Simulation summary

1. Fe4AlGe (P3m1), (0001) surface: r2SCAN surface energy per unit area 1.49 J m⁻²
2. TaIrPd (Cmcm): r2SCAN reflectivity at 450 nm 51 %, reflectivity at 550 nm 54 %, reflectivity at 633 nm 55 %, reflectivity at 650 nm 56 %
3. ordered Ba0.5Ca0.5PdAl2 (Amm2): r2SCAN unscreened Drude plasma energy 3.92 eV, smallest principal value of unscreened ħω_p 3.41 eV, energy of the lowest-lying plasmon 11.73 eV, plasmonic quality factor −ε1/ε2 at 633 nm 0.37, αs (opaque sample) 41 %, light transmittance τv of a 10 nm layer 40 %
4. Mg2Al2Te4Se (P-3m1), under uniaxial strain of +1% in the [1-100] direction: rVV10 lowest q = 0 optical phonon frequency ν_opt (minus sign if imaginary) 27.48 cm^-1
5. RbK2Cu2F7 (I4/mmm): r²SCAN+U number of electrons in occupied 4p states per Rb atom 6.0, mean energy of the filled rubidium 4p states measured from the valence band edge -8.51 eV, number of electrons in occupied 3p states per K atom 6.0, mean energy of the filled potassium 3p states measured from the valence band edge -11.64 eV, number of electrons in occupied 3d states per Cu atom 9.1, mean energy of the filled copper 3d states measured from the valence band edge -3.65 eV
6. YNiAl2 (Cmmm): r2SCAN DOS at EF 0.60 per eV per atom
7. Ba2BiGa11O20 (Cm): r2SCAN C46 1.2 GPa
8. ordered InSe1.25S0.75 (Cm), Cm ordering, 33% unlike pairs: r2SCAN calculated minimum direct band gap 0.580 eV
9. CuInSiTe3Se (P1): PET-OMAD-S (machine-learned potential) formation energy per atom -0.19 eV atom⁻¹
10. wurtzite BeS, at 4.5 gigapascals: HSEsol lowest q = 0 optical phonon frequency ν_opt (minus sign if imaginary) 160.7 cm^-1
11. Ti6Au2ON (Fm-3m): r2SCAN DOS at EF 0.42 per eV per atom
12. ordered Mg2Sn0.5Si0.5 (R-3m), T = 300 K: r2SCAN lattice thermal conductivity κL 5.2 W/(m·K), isotope-pure lattice thermal conductivity (LTC) 5.4 W/(m·K), κph with boundary scattering for 100 nm grains 3.5 W/(m·K), phonon thermal diffusivity Dph 3.2 mm²/s, CV 1.63 MJ/(m³ K), anharmonic phonon line width in % of frequency (heat-capacity-weighted average) 1.5; vs experiment: Mg2Sn0.5Si0.5 (alloy, Fm-3m): thermal conductivity = 1.9 W/(m K) (298 K, lattice part)
13. Hf2AgGa3 (Cm): r2SCAN unscreened Drude plasma energy 3.49 eV, smallest principal value of unscreened ħω_p 2.93 eV, energy of the lowest-lying plasmon 15.21 eV, αs (opaque sample) 46 %, light transmittance τv of a 10 nm layer 23 %, spectral extent of optical hyperbolicity 0.00 eV
14. ordered Ba1.5Ca0.5TiO4 (P-3m1): r2SCAN G 31.5 GPa, elastic modulus 83.3 GPa, Poisson ratio (ν) 0.32, theoretical density 4.80 g cm⁻³, bulk modulus of elasticity 77.1 GPa, universal anisotropy 1.4
15. Sr4Bi2S (Cmce): r²SCAN+SOC (remark: The undoped crystal's own electrons and holes change the coefficient by 10 μV/K or more up to 10¹⁸ per cm³ at 900 K, and the second set's often at heavier doping and lower temperature too. Those values hang on the gap, and on giving electrons and holes the same relaxation time. r2SCAN usually makes a gap too narrow. HSE06 gives these bands a gap of 0.62 eV) intrinsic Saa(600 K) -294 μV/K, intrinsic Saa(900 K) -207 μV/K, Seebeck coefficient Sb of the undoped material at 600 K -238 μV/K, Seebeck coefficient Sb of the undoped material at 900 K -165 μV/K, Seebeck coefficient Sc of the undoped material at 600 K -505 μV/K, Seebeck coefficient Sc of the undoped material at 900 K -370 μV/K
16. ordered K0.5Na0.5Mg0.25Zn0.75P (Fmm2), under uniaxial strain of +3% in the [100] direction: MACE-MPA-0 (machine-learned potential) total energy per atom referenced to zero strain 3.654 meV atom⁻¹, uniaxial stress (tension positive) 1.737 GPa